First-principles data

According to r²SCAN+rVV10, tetragonal Y₃Bi₂As (space group No. 139) has a ratio of absorption cross-section to particle volume for a small sphere suspended in water at wavelengths of 400 to 700 nm of 12 μm²/μm³ and a ratio of absorption cross-section to particle volume for a small sphere suspended in water at wavelengths of 700 to 1350 nm of 4.3 μm²/μm³. According to r²SCAN+rVV10, BiTi2Se6 (space group C2/m) has a ratio of absorption cross-section to particle volume for a small sphere suspended in water at wavelengths of 400 to 700 nm of 14 μm²/μm³ and a ratio of absorption cross-section to particle volume for a small sphere suspended in water at wavelengths of 700 to 1350 nm of 4.9 μm²/μm³. According to r²SCAN, tetragonal Mg₄Ir₃Cu (space group No. 139) has a ratio of absorption cross-section to particle volume for a small sphere suspended in water at wavelengths of 400 to 700 nm of 22 μm²/μm³ and a ratio of absorption cross-section to particle volume for a small sphere suspended in water at wavelengths of 700 to 1350 nm of 4.1 μm²/μm³. At the r²SCAN level, cubic Rb₄NaMg₃F₁₂ (space group No. 229) shows a ratio of absorption cross-section to particle volume for a small sphere suspended in water at wavelengths of 400 to 700 nm of 0.14 μm²/μm³ and a ratio of absorption cross-section to particle volume for a small sphere suspended in water at wavelengths of 700 to 1350 nm of 1.0 μm²/μm³.